PtPdLi₂ in I4/mmm, no. 139; r2SCAN+rVV10, from the Fermi surface; mean plasma frequency 6.75 eV
YInNAs in P3m1, no. 156; r2SCAN meta-GGA; volume 22.8 Å³ per atom